{"formula": "NiPt8Au2", "sg": "C2/m", "xc": "r2SCAN", "Vzz(Ni) [×10²¹ V/m²]": 3.17, "Ni-site field-gradient asymmetry parameter": 0.86, "Ni quadrupolar coupling constant CQ (absolute value) [MHz]": 12.4, "highest NQR transition frequency for Ni [MHz]": 6.92}
{"formula": "NaSn2(PO4)3", "sg": "R-3", "xc": "r2SCAN", "ν of the strongest IR band [cm^-1]": 1072, "absolute infrared intensity of the most intense band [km/mol]": 3365, "total IR intensity [km/mol]": 13959, "highest polar LO phonon frequency [cm^-1]": 1262}
{"formula": "SrNiSi2O6", "sg": "C2/c", "xc": "r2SCAN+U", "pressure coefficient dω/dp of the highest optical phonon [cm-1/GPa]": 4.8, "Grüneisen constant of the highest-frequency vibration": 0.59, "minimum mode Grüneisen parameter γ_min (ω ≥ 50 cm-1)": -0.9, "volumetric elastic modulus [GPa]": 127}
{"formula": "Cs2SCl4Br2", "sg": "I4/mmm", "xc": "HSE06", "formation energy [eV per atom]": -1.0}
{"formula": "CuV2O6", "sg": "P-1", "xc": "r2SCAN+U", "theoretical EP at the smallest direct gap [eV]": 0.00, "theoretical blueshift of the optical absorption onset from the electronic band gap [eV]": 0.16, "double refraction for 589 nm light": 0.577, "index of refraction n for 589 nm light": 2.84}
{"formula": "Ni2Pt3Zn(001) slab", "sg": "P4/mmm", "case": "half a layer of Zn termination above Pt", "xc": "r2SCAN", "work function [eV]": 4.1}
{"formula": "fresnoite (Ba2TiSi2O8)", "case": "hole-type charge carriers", "xc": "r2SCAN + SOC", "S at carrier concentration 1e+18 cm⁻³ and T = 300 K [μV/K]": 760, "S at carrier concentration 1e+19 cm⁻³ and T = 300 K [μV/K]": 561, "S at carrier concentration 1e+20 cm⁻³ and T = 300 K [μV/K]": 363, "S at carrier concentration 1e+21 cm⁻³ and T = 300 K [μV/K]": 161}
{"formula": "Sr3Ni4Ge4", "sg": "I-43m", "xc": "r2SCAN", "Vzz(Sr) [×10²¹ V/m²]": -13.5, "Sr-site field-gradient asymmetry parameter": 0.00, "Sr quadrupolar coupling constant CQ (absolute value) [MHz]": 99.7, "highest NQR transition frequency for Sr [MHz]": 16.6, "Vzz(Ni) [×10²¹ V/m²]": 0.12, "Ni-site field-gradient asymmetry parameter": 0.00}
{"formula": "WRhPt4", "sg": "Pmmm", "xc": "r2SCAN + SOC", "MCA constant [MJ/m³]": 1.28, "MAE [meV per magnetic atom]": 0.72, "magnetic polarization J (spin only) [T]": 0.18}
{"formula": "Sc4Ru3Co", "sg": "I4/mmm", "case": "neutral C interstitial, pure-element reservoirs, 32-atom supercell", "xc": "r2SCAN", "remark": "doubtful", "formation energy [eV]": -0.1}
{"formula": "GaO", "sg": "P4_12_12", "case": "temperature: 600 K", "xc": "r2SCAN", "grain-interior phonon thermal conductivity parallel to a at 100 nm grain size [W/m-K]": 2.5, "grain-interior phonon thermal conductivity parallel to b at 100 nm grain size [W/m-K]": 2.5, "c-axis κph within one 100 nm crystallite [W/m-K]": 3.7}
{"formula": "Mn2Fe3Pd3Ni2(110) slab", "sg": "P4mm", "case": "7.6 Å slab", "xc": "HSEsol", "remark": "not the ground state", "work function [eV]": 4.3}
{"formula": "Ba3(BO3)As", "sg": "P63/mmc", "case": "electrons", "xc": "HSE06 + SOC", "(PF/τ)_max (300 K) [×10¹⁰ W/(m K² s)]": 13, "(PF/τ)_max (600 K) [×10¹⁰ W/(m K² s)]": 32, "(PF/τ)_max (900 K) [×10¹⁰ W/(m K² s)]": 44}
{"formula": "CaS2", "sg": "Immm", "xc": "MACE-MPA-0 (machine-learned potential)", "lowest q = 0 optical phonon frequency ν_opt (minus sign if imaginary) [cm^-1]": 131.9}
{"formula": "AuSnSb", "sg": "P3m1", "xc": "SevenNet-l3i5 (machine-learned potential)", "lowest q = 0 optical phonon frequency ν_opt (minus sign if imaginary) [cm^-1]": 56.11}
{"formula": "MgRhPdZn", "sg": "F-43m", "xc": "PET-MAD-S 1.6 (machine-learned potential)", "atomic volume [Å³/atom]": 14}